Formula, Space group, System, Functional, Remark, Surface energy [J/m2]
monoclinic Sr2(O2)F2(1 1 0) surface, "C2/m, No. 12", "top layer SrF, then O", r²SCAN, -, 0.75
Sr2Ti2RuN5, Immm, (010) surface, r²SCAN, -, 1.39
cubic Dy4CoAl(5 1 1) surface, "F-43m, No. 216", -, r²SCAN, -, 1.27
cubic Zr4CN3(1 1 0) surface, "Pm-3m, No. 221", "top layer a half-occupied layer of Zr2N2, then Zr2CN", r²SCAN, -, 2.32
NbMo2Tc3, P-3m1, (10-13) surface, r²SCAN+rVV10, -, 3.20
monoclinic Ga2Se5(1 0 -1) surface, "C2, No. 5", -, r²SCAN, -, 0.05
Ti6CO2, Pnnm, "(001) surface, 4.4 Å film", GGA-PBEsol, -, 2.11
Cd2ZnS3, Cc, (33-1) surface, r²SCAN+rVV10, -, 0.61
Cs2RbGaOS2, P21/c, (010) surface, r²SCAN, -, 0.28
rhombohedral CdHgZn3Te5(11-20) surface, "R3m, No. 160", 6.6 Å thick layer, HISS, doubtful: it includes the strain energy of another functional's geometry, 0.27
orthorhombic Hf3Zr2Mn(1 0 0) surface, "Cmmm, No. 65", 7.3 Å thick layer, LDA, doubtful: it includes the strain energy of another functional's geometry, 1.94
trigonal PdNiSn2(11-20) surface, "P-3m1, No. 164", 8.0 Å thick layer, vdW-DF3-opt1, doubtful: it includes the strain energy of another functional's geometry, 1.33
Sr2PdAg, P21/m, "(010) surface, 4.6 Å film", r²SCAN+SOC, doubtful: it includes the strain energy of another functional's geometry, 0.66
monoclinic Hf3NiSi3(1 0 -1) surface, "C2/m, No. 12", treated as non-magnetic, r²SCAN, -, 2.29
tetragonal ScCuAl4(1 0 1) surface, "P4/mmm, No. 123", -, r²SCAN, -, 1.52
tetragonal Ba3GeO(0 0 1) surface, "I4/mcm, No. 140", "top layer a half-occupied layer of Ba2O, then BaGe", r²SCAN+rVV10, -, 0.77
tetragonal Ti2CrPt(1 0 0) surface, "P4/mmm, No. 123", "top layer a half-occupied layer of Ti, then CrPt", r²SCAN, -, 2.22
strontium pyroantimonate weberite(1 2 1) surface, -, -, r²SCAN, may be polar, 1.59
cubic Ta3Nb(2 1 0) surface, "Fm-3m, No. 225", -, r²SCAN+rVV10, -, 2.95
Sn6As4OS, Cm, (131) surface, r²SCAN, -, 0.32
trigonal Ca3Cu2Zn2As4(10-11) surface, "P-3m1, No. 164", "top layer Ca (out of CaAs), then Cu, As (out of CaAs) and As", r²SCAN, -, 1.02
SrZrO3, Cmcm, (010) surface, r²SCAN, -, 1.27
monoclinic cesium neodymium tetraphosphate(1 0 -1) surface, "P21, No. 4", "top layer a half-occupied layer of O, then 2 O, a half-occupied layer of O and NdP", r²SCAN, -, 0.57
Y4HgTe3, Cmmm, (010) surface, r²SCAN+rVV10, -, 0.76
orthorhombic Sc6Fe2Tl(0 1 1) surface, "Immm, No. 71", -, r²SCAN, -, 1.38
monoclinic VB3(1 0 0) surface, "C2/m, No. 12", -, r²SCAN, -, 2.87
tetragonal MnCo4Ni4(1 0 0) surface, "I4/mmm, No. 139", 11.1 Å thick layer, HSE12, doubtful: it includes the strain energy of another functional's geometry, 1.94
Pd2MnSn, Fm-3m, "(100) surface, ending in half a plane of Pd over MnSn", r²SCAN, -, 1.46
orthorhombic Mg2CdZn2Se5(1 0 0) surface, "Imm2, No. 44", 8.2 Å thick layer, GGA-PBEsol, -, 0.41
famatinite InGa3As4(2 1 1) surface, -, -, r²SCAN, -, 0.79
tetragonal PrSbTe(1 0 0) surface, "P4/nmm, No. 129", "top layer PrSbTe, then PrSbTe", r²SCAN+rVV10, -, 0.95
monoclinic Zr2Ni7(1 1 0) surface, "C2/m, No. 12", "top layer a half-occupied layer of Ni, then Zr, Ni and Ni", r²SCAN, -, 2.48